r2SCAN+rVV10 gives SrCaPdZn (R3m) an energy above the ground-state hull of 32 meV/atom, an atomization energy per atom of 3.01 eV atom⁻¹, a density of states at the Fermi level of 0.53 per eV per atom, a bare linear specific-heat coefficient γb of 5.00 mJ/(mol K²) and a crystal density of 4.08 g/cc. r2SCAN gives Na2PdPtIn4 (Amm2) an energy above the ground-state hull of 5 meV/atom, an atomization energy per atom of 3.16 eV atom⁻¹, a density of states at the Fermi level of 0.37 per eV per atom, a bare linear specific-heat coefficient γb of 6.96 mJ/(mol K²), a crystal density of 7.62 g/cc and a formation energy E_f calculated with spin–orbit coupling (SOC) of -0.458 eV atom⁻¹. r2SCAN gives rhombohedral Ga2Au4AgLa (R-3m, #166) an energy above the ground-state hull of 96 meV/atom, an atomization energy per atom of 3.69 eV atom⁻¹, a density of states at the Fermi level of 0.32 per eV per atom, a bare linear specific-heat coefficient γb of 6.00 mJ/(mol K²), a crystal density of 12.12 g/cc and a formation energy E_f calculated with spin–orbit coupling (SOC) of -0.420 eV atom⁻¹. r2SCAN gives orthorhombic Ga6InZn (Pmm2, #25) an energy above the ground-state hull of 104 meV/atom, an atomization energy per atom of 2.51 eV atom⁻¹, a density of states at the Fermi level of 0.34 per eV per atom, a bare linear specific-heat coefficient γb of 6.40 mJ/(mol K²) and a crystal density of 5.98 g/cc. r2SCAN gives monoclinic ordered Hf0.5Ti0.5Pd2 (C2/m, #12) an energy above the ground-state hull of 52 meV/atom, an atomization energy per atom of 5.29 eV atom⁻¹, a density of states at the Fermi level of 0.50 per eV per atom, a bare linear specific-heat coefficient γb of 3.54 mJ/(mol K²), a crystal density of 11.27 g/cc and a formation energy E_f calculated with spin–orbit coupling (SOC) of -0.720 eV atom⁻¹. r2SCAN+rVV10 predicts that La4GeAsTe2 (P2/m) has an energy above the ground-state hull of 0.0 meV/atom, an atomization energy per atom of 5.35 eV atom⁻¹, a density of states at the Fermi level of 0.30 per eV per atom, a bare linear specific-heat coefficient γb of 5.68 mJ/(mol K²), a crystal density of 6.22 g/cc and a formation energy E_f calculated with spin–orbit coupling (SOC) of -1.715 eV atom⁻¹. r2SCAN gives Ni2Ga (C2/m) an energy above the ground-state hull of 7 meV/atom, an atomization energy per atom of 4.37 eV atom⁻¹, a density of states at the Fermi level of 0.45 per eV per atom, a bare linear specific-heat coefficient γb of 3.15 mJ/(mol K²) and a crystal density of 9.12 g/cc. r2SCAN predicts that Mg4Pt2Ag3 (C2/m) has an energy above the ground-state hull of 48 meV/atom, an atomization energy per atom of 3.45 eV atom⁻¹, a density of states at the Fermi level of 0.31 per eV per atom, a bare linear specific-heat coefficient γb of 6.66 mJ/(mol K²), a crystal density of 8.92 g/cc and a formation energy E_f calculated with spin–orbit coupling (SOC) of -0.450 eV atom⁻¹.